amorphous Zr79Si21; r2SCAN (remark: a learned potential made the glass); DOS(EF) 0.93 per eV per atom; unrenormalized Sommerfeld coefficient γ 2.6 ×10⁻⁴ k_B/K per atom
a-Ir₂₉N₁₃Ni₅₃Si₅; r2SCAN (remark: a learned potential made the glass); DOS(EF) 0.97 per eV per atom; unrenormalized Sommerfeld coefficient γ 2.8 ×10⁻⁴ k_B/K per atom
face-centered cubic Ho; r2SCAN; Fermi-level density of states 1.36 per eV per atom; band-structure Sommerfeld coefficient γ_band 3.20 mJ/(mol K²); theoretical density 8.86 g/cm3 [measured: Ho (P63/mmc): Sommerfeld coefficient = 2.1 mJ/(mol K²); Ho (hcp, P63/mmc): density = 8.79 g/cm³ (298 K)]
Ca₀.₄Zr₀.₄Cu₀.₂ amorphous alloy; r2SCAN (remark: a learned potential made the glass; the alloy has partly unmixed); DOS(EF) 0.99 per eV per atom; unrenormalized Sommerfeld coefficient γ 2.8 ×10⁻⁴ k_B/K per atom
amorphous Zr70Si16Ta14; r2SCAN (remark: a learned potential made the glass); DOS(EF) 0.93 per eV per atom; unrenormalized Sommerfeld coefficient γ 2.6 ×10⁻⁴ k_B/K per atom
amorphous Ca68Ti20La12; r2SCAN (remark: a learned potential made the glass; the alloy has partly unmixed; some cells are partly ordered); DOS(EF) 1.2 per eV per atom; unrenormalized Sommerfeld coefficient γ 3.5 ×10⁻⁴ k_B/K per atom
Ca₅₄Ni₇Ti₂₁Zr₁₈ amorphous alloy; r2SCAN (remark: a learned potential made the glass; the alloy has partly unmixed); DOS(EF) 1.1 per eV per atom; unrenormalized Sommerfeld coefficient γ 3.2 ×10⁻⁴ k_B/K per atom
Ca₇₀Mg₅P₅Zr₂₀ amorphous alloy; r2SCAN (remark: a learned potential made the glass; the alloy has partly unmixed); DOS(EF) 1.1 per eV per atom; unrenormalized Sommerfeld coefficient γ 3.0 ×10⁻⁴ k_B/K per atom
Ni₂₆W₇₄ amorphous alloy; r2SCAN (remark: a learned potential made the glass); DOS(EF) 0.75 per eV per atom; unrenormalized Sommerfeld coefficient γ 2.2 ×10⁻⁴ k_B/K per atom
a-W₀.₆B₀.₄; r2SCAN (remark: a learned potential made the glass); DOS(EF) 0.40 per eV per atom; unrenormalized Sommerfeld coefficient γ 1.14 ×10⁻⁴ k_B/K per atom
amorphous Zr77Ni9P8Ta6; r2SCAN (remark: a learned potential made the glass); DOS(EF) 0.99 per eV per atom; unrenormalized Sommerfeld coefficient γ 2.8 ×10⁻⁴ k_B/K per atom
W₇₆Zr₂₄ amorphous alloy; r2SCAN (remark: a learned potential made the glass; some cells are partly ordered); DOS(EF) 0.77 per eV per atom; unrenormalized Sommerfeld coefficient γ 2.2 ×10⁻⁴ k_B/K per atom
Cu₅₇Y₄₃ amorphous alloy; r2SCAN (remark: a learned potential made the glass); DOS(EF) 0.74 per eV per atom; unrenormalized Sommerfeld coefficient γ 2.0 ×10⁻⁴ k_B/K per atom
Sr₂TiTaO₆ (P4/mmm); r2SCAN+U; Fermi-level density of states 0.13 per eV per atom; band-structure Sommerfeld coefficient γ_band 3.1 mJ/(mol K²); theoretical density 6.55 g/cm3; formation energy per atom including spin-orbit coupling -3.379 eV/atom
Al₁₂Ti₅₆Zr₃₂ amorphous alloy; r2SCAN (remark: a learned potential made the glass; some cells are partly ordered); DOS(EF) 1.1 per eV per atom; unrenormalized Sommerfeld coefficient γ 3.2 ×10⁻⁴ k_B/K per atom
Dy₆FeSb₂ (P6̄2m); r2SCAN+rVV10; Fermi-level density of states 0.76 per eV per atom; band-structure Sommerfeld coefficient γ_band 16.20 mJ/(mol K²); theoretical density 8.87 g/cm3; net moment of the non-4f electrons 0.31 μB per formula unit; formation energy per atom including spin-orbit coupling -0.652 eV/atom